Task: estimate the GFN1-xTB (tight binding) result for zinc-blende SiGe [F-43m, cubic].
Answer: unit cell volume 185.2 Å³ and number of atoms in the cell 8

Task: estimate the r2SCAN+rVV10 result for RbNaPb2Se3 [P-1, triclinic].
Answer: cell volume 442.4 Å³ and number of formula units Z 2

Q: What does PBEsol give for gallium(III) sulfide [R-3c, rhombohedral]?
A: The cell volume (hexagonal axes, Z = 6) is 538.6 Å³.

Task: estimate the optB86b-vdW result for Nb2WTiO8 [Cmmm, orthorhombic].
Answer: unit-cell volume (Z = 2) 273.3 Å³ and volume per atom 11.39 Å³

Q: What does r2SCAN give for arsenic dioxide [C2/c, monoclinic]?
A: The unit cell volume (24 atoms) is 250.6 Å³ and the volume per atom is 10.44 Å³.

Q: What does LDA give for tetragonal calcium tungstate?
A: The unit cell volume is 292.8 Å³ and the number of atoms in the cell is 24.

Task: estimate the r2SCAN result for ScTiN [Pnma, orthorhombic].
Answer: cell volume (Z = 4) 171.2 Å³ and volume per atom 14.27 Å³

Task: estimate the PET-MAD-S 1.6 (machine-learned potential) result for AlIn4P4Sb [P1, triclinic].
Answer: unit-cell volume 261.7 Å³ and number of formula units Z 1